At the r2SCAN+U+rVV10 level, Cu3Si4O10(OH)2·H2O (space group P1) shows a shear modulus of 33 GPa and a Young's modulus of 85 GPa.